DFT results

According to OFR2, Hf2 Pt1 V3 in R-3m, No. 166 has an atomic volume of 16.0 Å³ per atom.
According to r2SCAN, Co1 Fe3 Zr2 in R-3m, No. 166 has a m(Zr) of -0.60 μB, a m(Fe) of 2.59 μB and a m(Co) of 1.69 μB.
According to r²SCAN with HSE06 band edges, a Sr contact on ZnS(001) (remark: this method failed a lab check: a barrier's change between two contacts on one III–V crystal; this method failed a lab check: a barrier's change between two nitrides or other such compounds on Si or Ge) has an n-type SBH of 1.64 eV and a p-type SBH of 1.72 eV.
According to r2SCAN, Cu2 Li1 P2 Tb1 in P-3m1, No. 164 has an asymmetry parameter of the electric field gradient at P of 0.00.
According to the study of doping limits (r²SCAN+rVV10, against HSE06's band edges), ScInSe2 in R-3m has an n-type dopability limit below the conduction-band minimum (CBM) of 0.82 eV and a p-type pinning energy relative to the VBM of -1.07 eV.
At the HSE12 level, a (1 0 0)-oriented surface of strontium peroxide in Cmcm, No. 63 (10.3 Å film) shows a surface ionization potential (IP) of 5.36 eV.
According to r2SCAN, In1 Mg3 Y4 in R-3m, No. 166 has an Y 4d contribution to N(E_F) in states per eV per Y atom of 1.49, an In 5s contribution to N(E_F) in states per eV per In atom of 0.005 and an In 5p contribution to N(E_F) in states per eV per In atom of 0.30.
At the r²SCAN+rVV10 level, a-In₀.₇₂Sn₀.₂₂Zn₀.₀₆Ox (remark: a learned potential made the glass) shows a minimum thermal conductivity at 300 K (Cahill-Pohl model) of 0.90 W/m·K, a Cahill-Pohl minimum thermal conductivity at high temperature of 1.0 W/m·K, a v_L of 5.02 km s⁻¹ and a transverse speed of sound of 2.51 km s⁻¹.
At the SOGGA level, Ag3 Cu1 Ti4 Zr4 in I4mm, No. 107 shows an atomic volume of 18.0 Å³ per atom.
At the r²SCAN+U level, Mn1 O8 Sc2 U1 in Cmmm, No. 65 shows a magnetic moment per atom of 0.00 Bohr magnetons per atom.
At the r2SCAN level, Cu1 Mg2 Ni1 in Fm-3m, No. 225 shows an average Bader charge of Mg of 1.56 e, an average Bader charge of Ni of -1.66 e and an average Bader charge of Cu of -1.45 e.
At the r²SCAN with HSE06 band edges level, a C_Al center in T2-MgAl₂C₂ shows a number of unpaired electrons (q = +1) of 0.00, a number of unpaired electrons (q = 0) of 1, a number of unpaired electrons (q = -1) of 0.00 and a number of unpaired electrons (q = -2) of 1.
According to r2SCAN, Y2Pt2Au in P4/mbm has a real part of the dielectric constant at a wavelength of 633 nm of -1.9 and an imaginary permittivity ε″ at 633 nm of 12.
According to r2SCAN, O1 Pd1 Y3 in Cmcm, No. 63 has a volume-normalized absorption cross section of a small nanosphere in water (400–700 nm) of 29 μm²/μm³ and a volume-normalized absorption cross section of a small nanosphere in water (700–1350 nm) of 6.5 μm²/μm³.
At the HSE06 level, AgCuCdSiSe4 in Pc shows a computed E_g^dir of 1.50 eV.
At the HSE06 + spin-orbit coupling level, p-type transport in Ni1 P4 Si3 in I-42m, No. 121 shows a maximum S²σ/τ at 300 K for abs(S) ≥ 100 μV/K of 19 ×10¹⁰ W/(m K² s).
According to r2SCAN, As2 Mn1 O6 in P-31m, No. 162 has a shear modulus of elasticity of 75 GPa and a Young's modulus of elasticity of 194 GPa.
According to PET-MAD-S 1.6 (machine-learned potential), Be1 Cd3 Se6 Zn2 in P3m1, No. 156 has a K_0 of 54 GPa.
According to r²SCAN+rVV10, Nb4P3N in C2/m has a magnetic moment per atom of 0.00 Bohr magnetons per atom.
According to r2SCAN, Ni1 Pd1 Sc1 Si3 in I4/mmm, No. 139 has a V_zz(Sc) of 0.57 ×10²¹ V/m², an asymmetry parameter of the electric field gradient at Sc of 0.00, an absolute value of eQV_zz/h at the scandium nucleus of 3.02 MHz, a highest-frequency Sc NQR line of 0.646 MHz, a V_zz(Ni) of -3.28 ×10²¹ V/m² and an asymmetry parameter of the electric field gradient at Ni of 0.00.
At the r²SCAN+rVV10 shifted to the HSE06 gap level, InAlS2 in C2/c shows a computed absorption onset energy minus bandgap of 0.23 eV, an energy at which direct absorption first reaches 10 per micrometre of 1.34 eV, a coefficient of direct absorption for 589 nm light of 14 per μm and a theoretical maximum power conversion efficiency of a 0.5 μm thick solar cell from direct absorption of 24.6 %.
According to r²SCAN+rVV10, Y8GeSb5 in I-4 has a mean atoms-in-molecules (AIM) basin volume for Y of 17.9 Å3, a mean atoms-in-molecules (AIM) basin volume for Ge of 36.0 Å3 and a mean atoms-in-molecules (AIM) basin volume for Sb of 40.4 Å3.
According to r²SCAN+rVV10, a (1 1 0)-oriented surface of Eu3 In1 O1 in Pm-3m, No. 221 has a work function φ of 2.39 eV.
At the r2SCAN level, Ge3 Ru2 Y3 in Cmcm, No. 63 shows an a-axis plasma energy of 2.8 eV, a plasma energy ħω_p in the b direction of 1.8 eV and an ω_p (E ∥ c) of 1.8 eV.